DFT results

[r2SCAN+U] K3Ce(PO4)2 (P21/m) (remark: has imaginary modes): most imaginary phonon frequency = -46 1/cm, max. phonon frequency = 1123 1/cm, frequency of the highest longitudinal optical (LO) mode at the Γ point = 1122 1/cm
[r2SCAN+rVV10] AuYS2 (P6_3/mmc) (remark: has imaginary modes): most imaginary phonon frequency = -12 1/cm, max. phonon frequency = 409 1/cm
[r2SCAN] Mo2Cu3O10 (P2_1/c) (remark: has imaginary modes): most imaginary phonon frequency = -81 1/cm
[r2SCAN+U] SnFeMgF6 (C2) (remark: has imaginary modes): most imaginary phonon frequency = -15 1/cm, max. phonon frequency = 522 1/cm, frequency of the highest longitudinal optical (LO) mode at the Γ point = 522 1/cm
[r2SCAN] V2K4O7 (C2/m) (remark: has imaginary modes): most imaginary phonon frequency = -50 1/cm, max. phonon frequency = 954 1/cm, frequency of the highest longitudinal optical (LO) mode at the Γ point = 954 1/cm
[r2SCAN+rVV10] UO5Se (P2_1/m) (remark: has imaginary modes): most imaginary phonon frequency = -58 1/cm, max. phonon frequency = 1005 1/cm, frequency of the highest longitudinal optical (LO) mode at the Γ point = 1005 1/cm
[r2SCAN] V2YK3O8 (P-3m1) (remark: has imaginary modes): most imaginary phonon frequency = -52 1/cm, max. phonon frequency = 1011 1/cm, frequency of the highest longitudinal optical (LO) mode at the Γ point = 1011 1/cm
[r2SCAN] Ba2LaCu2TaO8 (P4/mmm) (remark: has imaginary modes): most imaginary phonon frequency = -95 1/cm, max. phonon frequency = 928 1/cm
[r2SCAN+U] V3SrO7 (Pmmn) (remark: has imaginary modes): most imaginary phonon frequency = -24 1/cm, max. phonon frequency = 1058 1/cm, frequency of the highest longitudinal optical (LO) mode at the Γ point = 1058 1/cm
[r2SCAN+U] orthorhombic FeBiO3 (remark: has imaginary modes): most imaginary phonon frequency = -40 1/cm, max. phonon frequency = 616 1/cm
[r2SCAN] Rb2NaBiF6 (Fm-3m) (remark: has imaginary modes): most imaginary phonon frequency = -64 1/cm, max. phonon frequency = 481 1/cm
[r2SCAN] Na3ErV2O8 (P21/c) (remark: has imaginary modes): most imaginary phonon frequency = -35 1/cm, max. phonon frequency = 969 1/cm, frequency of the highest longitudinal optical (LO) mode at the Γ point = 969 1/cm
[r2SCAN+rVV10] Tl5Te2Br (I4/mcm) (remark: has imaginary modes): most imaginary phonon frequency = -8 1/cm
[r2SCAN] BiTeO4F (C2/m) (remark: has imaginary modes): most imaginary phonon frequency = -15 1/cm, max. phonon frequency = 871 1/cm, frequency of the highest longitudinal optical (LO) mode at the Γ point = 871 1/cm
[r2SCAN+rVV10] Ti2MnS6 (P-3m1) (remark: has imaginary modes): most imaginary phonon frequency = -16 1/cm
[r2SCAN+U] VO2 (Imm2) (remark: has imaginary modes): most imaginary phonon frequency = -144 1/cm, max. phonon frequency = 756 1/cm, frequency of the highest longitudinal optical (LO) mode at the Γ point = 740 1/cm